Simulation summary

Al2Ga3P4Sb (No. 160) | r²SCAN (remark: doubtful) | electron effective mass m* 0.36 mₑ
C4H9NO3 (P212121) | HSE06 | computed minimum direct energy gap 6.98 eV | computed SOC-corrected band gap 6.94 eV
Rb2Sn2SrTe4 (No. 12) | r²SCAN+rVV10 | E_f -1.03 eV atom⁻¹
Cs7O (No. 187) | r²SCAN | lightness (L*) 50 | CIE a* 17 | b* 36 | C* value in CIELAB color space 40
Ra2LuReO6 (Fm-3m) | r²SCAN | E_f -2.85 eV atom⁻¹
HfRu2Ti (No. 123) | r²SCAN | computed bandgap energy 0.00 eV
Au4HfZn2 (No. 166) | r²SCAN | ε′(633 nm) -8.8 | imaginary part of the relative permittivity at 633 nm 18
Ag4BaSr2 (No. 71) | r²SCAN (remark: metallic, and in good metals electrons carry most of the heat) | bulk/shear modulus ratio 2.17 | speed of sound (longitudinal) 3.04 km/s | shear wave velocity 1.62 km/s | average elastic wave velocity v_m 1.81 km/s | Θ_D 172 K | κ_min 0.35 W m-1 K-1
Ag2BaP4 (No. 70) | r²SCAN | computed bandgap energy 0.00 eV
Cu13MnS16Sn3 (No. 218) | r²SCAN | computed SOC-corrected band gap 0.00 eV
beta-copper mercury iodide | r²SCAN+rVV10 | bulk modulus B_0 25 GPa
HgMgSSe (No. 160) | r²SCAN+rVV10 | elastic tensor component C11 81.5 GPa | elastic tensor component C12 45.0 GPa | elastic tensor component C13 39.3 GPa | elastic tensor component C33 85.3 GPa | elastic tensor component C44 13.2 GPa | elastic tensor component C14 -7.1 GPa
Au5Bi4Cu (No. 79) | r²SCAN | number of electrons in occupied 3d states per Cu atom 9.8 | centre of gravity of the occupied Cu 3d states with respect to the Fermi energy -2.79 eV | number of electrons in occupied 5d states per Au atom 9.7 | centre of gravity of the occupied Au 5d states with respect to the Fermi energy -4.67 eV | number of electrons in occupied 6s states per Bi atom 1.9 | centre of gravity of the occupied Bi 6s states with respect to the Fermi energy -11.04 eV
InIrSe3 (R-3), holes | r²SCAN + spin-orbit coupling (remark: The undoped crystal's own electrons and holes change the coefficient by 10 μV/K or more up to 10¹⁸ per cm³ at 300 K, up to 10²⁰ at 600 K and up to 10²⁰ at 900 K, and the second set's often at heavier doping and lower temperature too. Those values, of which some even have their sign reversed, hang on the gap, and on giving electrons and holes the same relaxation time. r2SCAN usually makes a gap too narrow. HSE06 gives these bands a gap of 0.73 eV) | Seebeck coefficient at 600 K and a carrier concentration of 1e+18 cm⁻³ -140 uV/K | Seebeck coefficient at 600 K and a carrier concentration of 1e+19 cm⁻³ 134 uV/K | Seebeck coefficient at 600 K and a carrier concentration of 1e+20 cm⁻³ 352 uV/K | Seebeck coefficient at 600 K and a carrier concentration of 1e+21 cm⁻³ 163 uV/K
BaILaO6 (No. 149), at the lattice parameters of BaLuO6I | r²SCAN | hole effective mass m_h* harmonically averaged over directions 1.526 mₑ
AuCa3Sb (No. 11) | r²SCAN+rVV10 | avg. Bader charge (Ca) 1.32 e | avg. Bader charge (Au) -1.64 e | avg. Bader charge (Sb) -2.31 e
FH2NZn (No. 19) | HSE06 | E_f -1.04 eV atom⁻¹
LaN3Ta (No. 14) | r²SCAN | r2SCAN E_g w/o SOC 0.76 eV
CuF8In2 (No. 12) | r²SCAN+U | volume 12.6 Å^3/atom
InK2O4Sc (No. 10) | SevenNet-0 (machine-learned potential) | bulk modulus B_0 89 GPa
C1b CoMnSb | r²SCAN | shortest Co–Sb distance 2.53 Å | shortest Mn–Co distance 2.53 Å
a-La19.4Ti12.1Si5.1O63.4 | r²SCAN+rVV10 (remark: a learned potential made the glass) | mean Born effective charge of lanthanum 4.21 e | mean Born effective charge of oxygen -2.36 e | mean Born effective charge of silicon 3.28 e | mean Born effective charge of titanium 4.25 e
Cl6GaK2Ti (No. 2) | HSE06 | maximum absolute local magnetic moment on Ti (atomic-sphere integration) 0.83 Bohr magnetons
BaSb2F12 (P-1), (-111) surface, ending in F over half a plane of F, F, Sb, F, 2 F and Ba | r²SCAN+rVV10 | surface energy per unit area 0.26 J m-2